Simulation summary

Crystal & Space group & Functional & Average Cr Bader charge [e] & Average Pd Bader charge [e] & Average Cu Bader charge [e] \\
\hline
CrPd$_{12}$Cu$_{3}$ & #123 & DFT-r2SCAN & 1.05 & -0.16 & 0.31 \\